Calculated properties

formula  space group  theory  result
In₃Al₃P₅N  No. 156  PET-MAD-S 1.6 (machine-learned potential)  volume of the unit cell (Z = 1) 254.3 Å³
Ti₅N  No. 15  MACE-MPA-0 (machine-learned potential)  volume of the unit cell 359.3 Å³; number of atoms in the cell 24
CuAlMo₂O₈  No. 3  PBE  volume of the unit cell 127.1 Å³; number of formula units Z 1
C₇H₅N  No. 7  r2SCAN+D3(BJ)  volume of the unit cell 263.5 Å³; number of formula units Z 2
SnGeBi4Te8  P2/m  rVV10  volume of the unit cell 486.5 Å³; number of formula units Z 1
PtPd  I41/amd  EAM (force field)  volume of the unit cell 117.8 Å³; number of formula units Z 4
PdPtSe₂  No. 84  r2SCAN  volume of the unit cell 961.9 Å³; number of formula units Z 12
LiAg₃Cl₆  No. 65  r2SCAN  volume of the unit cell (Z = 2) 481.2 Å³
Sc5GaN6  Cm  TM  volume of the unit cell (Z = 2) 336.6 Å³
3R-CaSi₂  No. 166  PBEsol  volume of the unit cell (hexagonal axes) 197.3 Å³; number of formula units Z 3; volume per atom 21.92 Å³
Sn2SI2  R-3m  rev-vdW-DF2  volume of the unit cell (hexagonal axes) 502.6 Å³; number of atoms in the cell 15; volume per atom 33.51 Å³
C₂₃H₁₁F₅Se₂S₂  No. 2  r2SCAN+D3(BJ)  volume of the unit cell 1008 Å³; number of atoms in the cell 86; volume per atom 11.72 Å³
cubic perovskite SrTiO₃  -  PET-MAD-S 1.6+D3(BJ) (machine-learned potential)  volume of the unit cell (Z = 1) 59.00 Å³
MnF₂  No. 227  r2SCAN  volume of the unit cell (24 atoms) 760.8 Å³
Sb₄AsF₁₅  No. 40  r2SCAN  volume of the unit cell (80 atoms) 1327 Å³
Mn₇O₁₂  No. 2  r2SCAN+U  volume of the unit cell (19 atoms) 206.5 Å³
RuPtP  No. 216  BLYP  volume of the unit cell 188.6 Å³; number of atoms in the cell 12
CeAl₂  No. 227  r2SCAN  volume of the unit cell (24 atoms) 504.2 Å³
Co₃Cu  No. 123  MEAM (force field)  volume of the unit cell 45.35 Å³; number of atoms in the cell 4; volume per atom 11.34 Å³
Zn₄SSe₂Te  No. 121  WC  volume of the unit cell 374.6 Å³; number of formula units Z 2
K2NiF4-type Sr₂ZrO₄  -  PET-MAD-S 1.6 (machine-learned potential)  volume of the unit cell (Z = 2) 216.5 Å³
face-centered cubic Ir  -  PBE  volume of the unit cell (4 atoms) 58.14 Å³
FePd₉Ga₂  No. 123  r2SCAN  volume of the unit cell 174.8 Å³; number of formula units Z 1
Na5Cu4O9  P-1  r2SCAN  volume of the unit cell (Z = 1) 193.5 Å³; volume per atom 10.75 Å³
Heusler Pd₂TiIn  -  r2SCAN+D4  volume of the unit cell (16 atoms) 260.3 Å³; volume per atom 16.27 Å³
Pd4Cu3Sn2  C2/m  r2SCAN  volume of the unit cell (Z = 2) 269.7 Å³
ZnGaNO  No. 29  r2SCAN  volume of the unit cell (16 atoms) 186.8 Å³; volume per atom 11.67 Å³
In₃TeS₂  No. 12  PET-OMAD-S+D3(BJ) (machine-learned potential)  volume of the unit cell 667.3 Å³; number of atoms in the cell 24
GaAlInB5N8  Pm  r2SCAN  volume of the unit cell (16 atoms) 132.6 Å³
InGa₂Al₃N₆  No. 8  PBEsol  volume of the unit cell (Z = 2) 276.4 Å³
Ca3ZnCd3  Imm2  PBEsol  volume of the unit cell (14 atoms) 363.7 Å³
Ba₅RhAu₂O  No. 36  r2SCAN  volume of the unit cell 1228 Å³; number of formula units Z 4; volume per atom 34.10 Å³